1. Pt₅Pd₃P (space group Cmcm): r2SCAN cell volume V 538.9 Å³, number of formula units Z 4
2. ThCr2Si2-type LaCo2Si2 (space group I4/mmm): r2SCAN cell volume V 162.3 Å³, number of atoms in the cell 10